Computed values

## TaAg (P4/mmm)
r2SCAN+rVV10 results
conventional cell volume: 34.13 Å³
number of atoms in the cell: 2
volume per atom: 17.07 Å³

## TlNb(AsO4)2 (P-3m1)
r2SCAN results
conventional cell volume: 203.9 Å³
number of formula units Z: 1

## Mn(NH2)2 (P42/nmc)
r2SCAN+U+rVV10 results
conventional cell volume: 493.9 Å³
number of atoms in the cell: 56

## Ga2TeS (P63mc)
rev-vdW-DF2 results
conventional cell volume: 210.1 Å³
number of formula units Z: 2

## hafnium mercury nitride (Hf2Hg2N) (P-3m1)
r2SCAN results
conventional cell volume: 87.85 Å³
number of formula units Z: 1
volume per atom: 17.57 Å³

## Pb2ZrSnO6 (Pmm2)
MACE-MPA-0 (machine-learned potential) results
conventional cell volume (10 atoms): 148.0 Å³

## Li (Im-3m)
r2SCAN results
conventional cell volume: 42.09 Å³
number of atoms in the cell: 2

## intermetallic TaPd12Tl3 (P4/mmm)
r2SCAN results
conventional cell volume: 259.8 Å³
number of formula units Z: 1

## Mg2ZrO4 (Pbam)
r2SCAN-L results
conventional cell volume (Z = 2): 159.9 Å³
volume per atom: 11.42 Å³

## SrHOCl (P63mc)
HSE06 results
conventional cell volume (8 atoms): 150.4 Å³

## BaPbIn2Ge8N14 (P3)
r2SCAN results
conventional cell volume: 335.1 Å³
number of atoms in the cell: 26

## hafnium tungsten oxide (HfW3O8) (C2/m)
PBE results
conventional cell volume (Z = 2): 280.9 Å³

## Ag2CdSiS4 (I-42m)
r2SCAN+SOC results
conventional cell volume: 356.2 Å³
number of formula units Z: 2

## yttrium lanthanum indium oxide (Y4LaIn3O12) (P-1)
MACE-MPA-0 (machine-learned potential) results
conventional cell volume: 283.3 Å³
number of atoms in the cell: 20
volume per atom: 14.17 Å³

## intermetallic TiPtCu2 (P4/mmm)
OFR2 results
conventional cell volume: 53.96 Å³
number of formula units Z: 1

## ruthenium indium silicide (Ru2InSi) (P4/mmm)
r2SCAN results
conventional cell volume (Z = 1): 57.44 Å³

## intermetallic Pd5Cd (C2/m)
r2SCAN results
conventional cell volume (Z = 4): 373.9 Å³

## Ca4TeSe3 (Pm-3m)
PET-OMat-S (machine-learned potential) results
conventional cell volume: 225.5 Å³
number of atoms in the cell: 8

## (ClO2F)(ClF3) (P1)
r2SCAN+rVV10 results
conventional cell volume (Z = 1): 125.1 Å³

## Li6CrCl8 (I4/mmm)
r2SCAN+U results
conventional cell volume (30 atoms): 543.6 Å³
volume per atom: 18.12 Å³

## InPS4 (I-4)
PET-OMAD-S (machine-learned potential) results
conventional cell volume (Z = 2): 287.7 Å³

## Bi4As (I4/mmm)
MACE-MPA-0 (machine-learned potential) results
remark: doubtful: it relaxed to a cell whose proportions differ from the given one's by over 8%
conventional cell volume (10 atoms): 294.7 Å³

## IrCo4Pt2 (R3m)
PBEsol results
conventional cell volume (hexagonal axes, Z = 3): 264.0 Å³

## L12 FeCu3
EAM (force field) results
remark: not the ground state
conventional cell volume: 47.71 Å³
number of formula units Z: 1